1. h-boron nitride, C_B–Be_B center: HSE06 (remark: shallow levels aren't counted) maximum stable charge 0 e, q_min (most negative stable charge) -1 e
2. LaRh6Si4 (P-6m2): r2SCAN (1/ρ)(dρ/dT) at 300 K 0.38 % per K, resistivity ρ at T = 77 K 2.7 uOhm cm, 8 nm wire resistivity at 300 K along the best of three axes 37 uOhm cm, current-weighted carrier mean free path ℓ (300 K) 10 nm, Drude momentum relaxation time at 300 K 19 fs, electronic thermal conductivity from the Wiedemann–Franz law at 300 K 34 W m-1 K-1
3. alpha-tellurium(IV) oxide: r2SCAN tellurium phonon band centre 177 cm-1, oxygen phonon band centre 393 cm-1
4. ullmannite nickel antimonide sulfide: r2SCAN Im ε_inter at ħω = 0.5 eV 80, Im ε_inter at ħω = 0.75 eV 24, Im ε_inter at ħω = 1 eV 17, Im ε_inter at ħω = 1.25 eV 27, Im ε_inter at ħω = 1.5 eV 21, Im ε_inter at ħω = 2 eV 16